DFT results

GaHF4 [P2_1/c] by PET-MAD, harmonic, on a structure that the potential relaxed and DFT didn't => upper-to-lower edge frequency ratio of the lowest phonon band gap (machine-learning potential, 1 if no gap) 1.1, zero-point vibrational energy (ZPVE) from a machine-learning interatomic potential 86.5 meV atom⁻¹, vibrational entropy at 298 K from a machine-learning potential 117.6 J/(mol K)
W2BaO7 [P2_1/c] by PET-MAD, harmonic, on a structure that the potential relaxed and DFT didn't => upper-to-lower edge frequency ratio of the lowest phonon band gap (machine-learning potential, 1 if no gap) 1.21, zero-point vibrational energy (ZPVE) from a machine-learning interatomic potential 68.1 meV atom⁻¹, vibrational entropy at 298 K from a machine-learning potential 219 J/(mol K)
AuTlSe [Pmma] by a learned potential, harmonic, on a structure that the potential relaxed and DFT didn't => upper-to-lower edge frequency ratio of the lowest phonon band gap (machine-learning potential, 1 if no gap) 1.4, zero-point vibrational energy (ZPVE) from a machine-learning interatomic potential 16.5 meV atom⁻¹, vibrational entropy at 298 K from a machine-learning potential 161.7 J/(mol K)
AlNa2KF6 [R3] by a learned potential, harmonic, on a structure that the potential relaxed and DFT didn't => upper-to-lower edge frequency ratio of the lowest phonon band gap (machine-learning potential, 1 if no gap) 1.04, zero-point vibrational energy (ZPVE) from a machine-learning interatomic potential 52.0 meV atom⁻¹, vibrational entropy at 298 K from a machine-learning potential 250 J/(mol K)
IrOs2Te6 [Pnma], element: Te by a learned potential, harmonic, on a structure that the potential relaxed and DFT didn't => upper-to-lower edge frequency ratio of the lowest phonon band gap (machine-learning potential, 1 if no gap) 1, zero-point vibrational energy (ZPVE) from a machine-learning interatomic potential 28.5 meV atom⁻¹, vibrational entropy at 298 K from a machine-learning potential 312.3 J/(mol K), Te phonon band center (MLIP) 156 1/cm, one-dimensional root-mean-square displacement of tellurium at 298 K (MLIP) 0.064 angstrom
Sc3WN5 [P21/m] by PET-MAD, harmonic, on a structure that the potential relaxed and DFT didn't => upper-to-lower edge frequency ratio of the lowest phonon band gap (machine-learning potential, 1 if no gap) 1.01, zero-point vibrational energy (ZPVE) from a machine-learning interatomic potential 73.1 meV atom⁻¹, vibrational entropy at 298 K from a machine-learning potential 151.2 J/(mol K)
LaBiSbO6 [P21/c] by PET-MAD, harmonic, on a structure that the potential relaxed and DFT didn't => upper-to-lower edge frequency ratio of the lowest phonon band gap (machine-learning potential, 1 if no gap) 1.01, zero-point vibrational energy (ZPVE) from a machine-learning interatomic potential 60.8 meV atom⁻¹, vibrational entropy at 298 K from a machine-learning potential 198.9 J/(mol K)
Li3SrN3 [P1] by a learned potential, harmonic, on a structure that the potential relaxed and DFT didn't => upper-to-lower edge frequency ratio of the lowest phonon band gap (machine-learning potential, 1 if no gap) 2.15, zero-point vibrational energy (ZPVE) from a machine-learning interatomic potential 67.3 meV atom⁻¹, vibrational entropy at 298 K from a machine-learning potential 147.0 J/(mol K)
Sr2SbF [P4/nmm] by PET-MAD, harmonic, on a structure that the potential relaxed and DFT didn't => upper-to-lower edge frequency ratio of the lowest phonon band gap (machine-learning potential, 1 if no gap) 1.09, zero-point vibrational energy (ZPVE) from a machine-learning interatomic potential 25.4 meV atom⁻¹, vibrational entropy at 298 K from a machine-learning potential 157.6 J/(mol K)
AlSc3C4 [Immm] by a learned potential, harmonic, on a structure that the potential relaxed and DFT didn't => upper-to-lower edge frequency ratio of the lowest phonon band gap (machine-learning potential, 1 if no gap) 1.04, zero-point vibrational energy (ZPVE) from a machine-learning interatomic potential 78.3 meV atom⁻¹, vibrational entropy at 298 K from a machine-learning potential 114.4 J/(mol K)
rutile germanium(IV) oxide (GeO2) by a learned potential, harmonic, on a structure that the potential relaxed and DFT didn't => upper-to-lower edge frequency ratio of the lowest phonon band gap (machine-learning potential, 1 if no gap) 1.03, zero-point vibrational energy (ZPVE) from a machine-learning interatomic potential 87.9 meV atom⁻¹, vibrational entropy at 298 K from a machine-learning potential 38.4 J/(mol K); vs measured: standard entropy 9.5 cal/(mol K) (tetragonal, 298 K)
In2MgSrO5 [Cmcm] by PET-MAD, harmonic, on a structure that the potential relaxed and DFT didn't => upper-to-lower edge frequency ratio of the lowest phonon band gap (machine-learning potential, 1 if no gap) 1, zero-point vibrational energy (ZPVE) from a machine-learning interatomic potential 57.1 meV atom⁻¹, vibrational entropy at 298 K from a machine-learning potential 192.6 J/(mol K)
ZrZnBi2O6 [Cc] by PET-MAD, harmonic, on a structure that the potential relaxed and DFT didn't => upper-to-lower edge frequency ratio of the lowest phonon band gap (machine-learning potential, 1 if no gap) 1.03, zero-point vibrational energy (ZPVE) from a machine-learning interatomic potential 54.0 meV atom⁻¹, vibrational entropy at 298 K from a machine-learning potential 246 J/(mol K)
Zr6SiTe2 [Pnma], element: Te by a learned potential, harmonic, on a structure that the potential relaxed and DFT didn't => upper-to-lower edge frequency ratio of the lowest phonon band gap (machine-learning potential, 1 if no gap) 1.27, zero-point vibrational energy (ZPVE) from a machine-learning interatomic potential 31.5 meV atom⁻¹, vibrational entropy at 298 K from a machine-learning potential 297.0 J/(mol K), Te phonon band center (MLIP) 146 1/cm, one-dimensional root-mean-square displacement of tellurium at 298 K (MLIP) 0.071 angstrom
NiBa4O5 [P4/nmm] by a learned potential, harmonic, on a structure that the potential relaxed and DFT didn't => upper-to-lower edge frequency ratio of the lowest phonon band gap (machine-learning potential, 1 if no gap) 1.01, zero-point vibrational energy (ZPVE) from a machine-learning interatomic potential 38.1 meV atom⁻¹, vibrational entropy at 298 K from a machine-learning potential 312 J/(mol K)
Na2MgMnF6 [P21/c] by a learned potential, harmonic, on a structure that the potential relaxed and DFT didn't => upper-to-lower edge frequency ratio of the lowest phonon band gap (machine-learning potential, 1 if no gap) 1, zero-point vibrational energy (ZPVE) from a machine-learning interatomic potential 47.9 meV atom⁻¹, vibrational entropy at 298 K from a machine-learning potential 249 J/(mol K)
Zn2Sb2S5 [Cmc2_1] by PET-MAD, harmonic, on a structure that the potential relaxed and DFT didn't => upper-to-lower edge frequency ratio of the lowest phonon band gap (machine-learning potential, 1 if no gap) 1, zero-point vibrational energy (ZPVE) from a machine-learning interatomic potential 33.9 meV atom⁻¹, vibrational entropy at 298 K from a machine-learning potential 305.1 J/(mol K)
Au3MoP2 [Pm] by PET-MAD, harmonic, on a structure that the potential relaxed and DFT didn't => upper-to-lower edge frequency ratio of the lowest phonon band gap (machine-learning potential, 1 if no gap) 1.04, zero-point vibrational energy (ZPVE) from a machine-learning interatomic potential 33.6 meV atom⁻¹, vibrational entropy at 298 K from a machine-learning potential 219.6 J/(mol K)
ordered Mg0.6Cd0.4O [P2_1/m] by PET-MAD, harmonic, on a structure that the potential relaxed and DFT didn't => upper-to-lower edge frequency ratio of the lowest phonon band gap (machine-learning potential, 1 if no gap) 1, zero-point vibrational energy (ZPVE) from a machine-learning interatomic potential 61.0 meV atom⁻¹, vibrational entropy at 298 K from a machine-learning potential 40.0 J/(mol K)
WNiSrBaO6 [F-43m] by a learned potential, harmonic, on a structure that the potential relaxed and DFT didn't => upper-to-lower edge frequency ratio of the lowest phonon band gap (machine-learning potential, 1 if no gap) 1.19, zero-point vibrational energy (ZPVE) from a machine-learning interatomic potential 59.4 meV atom⁻¹, vibrational entropy at 298 K from a machine-learning potential 232 J/(mol K)
BiSr3O5 [Pm] by PET-MAD, harmonic, on a structure that the potential relaxed and DFT didn't => upper-to-lower edge frequency ratio of the lowest phonon band gap (machine-learning potential, 1 if no gap) 1.04, zero-point vibrational energy (ZPVE) from a machine-learning interatomic potential 47.1 meV atom⁻¹, vibrational entropy at 298 K from a machine-learning potential 243.0 J/(mol K)
Sn2In2O5 [P2_1/c] by PET-MAD, harmonic, on a structure that the potential relaxed and DFT didn't => upper-to-lower edge frequency ratio of the lowest phonon band gap (machine-learning potential, 1 if no gap) 1, zero-point vibrational energy (ZPVE) from a machine-learning interatomic potential 53.5 meV atom⁻¹, vibrational entropy at 298 K from a machine-learning potential 222.3 J/(mol K)
tetragonal MoZnSr2O6 by a learned potential, harmonic, on a structure that the potential relaxed and DFT didn't => upper-to-lower edge frequency ratio of the lowest phonon band gap (machine-learning potential, 1 if no gap) 1.08, zero-point vibrational energy (ZPVE) from a machine-learning interatomic potential 58.4 meV atom⁻¹, vibrational entropy at 298 K from a machine-learning potential 233 J/(mol K)
tetraboron carbide (B4C) [Cm] by a learned potential, harmonic, on a structure that the potential relaxed and DFT didn't => upper-to-lower edge frequency ratio of the lowest phonon band gap (machine-learning potential, 1 if no gap) 1.06, zero-point vibrational energy (ZPVE) from a machine-learning interatomic potential 141.0 meV atom⁻¹, vibrational entropy at 298 K from a machine-learning potential 25.5 J/(mol K); vs measured: B4C (phase not stated): standard entropy 6.47 cal/(mol K) (298 K, nonstoichiometric phase)
Sr4HgSi [P21/m] by a learned potential, harmonic, on a structure that the potential relaxed and DFT didn't => upper-to-lower edge frequency ratio of the lowest phonon band gap (machine-learning potential, 1 if no gap) 1.12, zero-point vibrational energy (ZPVE) from a machine-learning interatomic potential 18.3 meV atom⁻¹, vibrational entropy at 298 K from a machine-learning potential 282.6 J/(mol K)
InGeO3 [P-31m] by a learned potential, harmonic, on a structure that the potential relaxed and DFT didn't => upper-to-lower edge frequency ratio of the lowest phonon band gap (machine-learning potential, 1 if no gap) 1.09, zero-point vibrational energy (ZPVE) from a machine-learning interatomic potential 74.0 meV atom⁻¹, vibrational entropy at 298 K from a machine-learning potential 89.5 J/(mol K)
Pd3B2 [Pmn2_1] by PET-MAD, harmonic, on a structure that the potential relaxed and DFT didn't => upper-to-lower edge frequency ratio of the lowest phonon band gap (machine-learning potential, 1 if no gap) 1.01, zero-point vibrational energy (ZPVE) from a machine-learning interatomic potential 54.1 meV atom⁻¹, vibrational entropy at 298 K from a machine-learning potential 135.5 J/(mol K)
Y2PbO2 [I4/mmm] by a learned potential, harmonic, on a structure that the potential relaxed and DFT didn't => upper-to-lower edge frequency ratio of the lowest phonon band gap (machine-learning potential, 1 if no gap) 1.28, zero-point vibrational energy (ZPVE) from a machine-learning interatomic potential 49.4 meV atom⁻¹, vibrational entropy at 298 K from a machine-learning potential 148.0 J/(mol K)
Te2S [Pmc2_1] by PET-MAD, harmonic, on a structure that the potential relaxed and DFT didn't => upper-to-lower edge frequency ratio of the lowest phonon band gap (machine-learning potential, 1 if no gap) 1.23, zero-point vibrational energy (ZPVE) from a machine-learning interatomic potential 22.8 meV atom⁻¹, vibrational entropy at 298 K from a machine-learning potential 129.3 J/(mol K)
Y5HfN5 [C2/m], element: N by a learned potential, harmonic, on a structure that the potential relaxed and DFT didn't => upper-to-lower edge frequency ratio of the lowest phonon band gap (machine-learning potential, 1 if no gap) 1.1, zero-point vibrational energy (ZPVE) from a machine-learning interatomic potential 54.1 meV atom⁻¹, vibrational entropy at 298 K from a machine-learning potential 243 J/(mol K), N phonon band center (MLIP) 425 1/cm, one-dimensional root-mean-square displacement of nitrogen at 298 K (MLIP) 0.068 angstrom
SnAlInO4 [C2/m] by PET-MAD, harmonic, on a structure that the potential relaxed and DFT didn't => upper-to-lower edge frequency ratio of the lowest phonon band gap (machine-learning potential, 1 if no gap) 1.02, zero-point vibrational energy (ZPVE) from a machine-learning interatomic potential 67.3 meV atom⁻¹, vibrational entropy at 298 K from a machine-learning potential 139.3 J/(mol K)
Cu5Ir3 [P4/nmm] by PET-MAD, harmonic, on a structure that the potential relaxed and DFT didn't => upper-to-lower edge frequency ratio of the lowest phonon band gap (machine-learning potential, 1 if no gap) 1, zero-point vibrational energy (ZPVE) from a machine-learning interatomic potential 28.2 meV atom⁻¹, vibrational entropy at 298 K from a machine-learning potential 278.4 J/(mol K)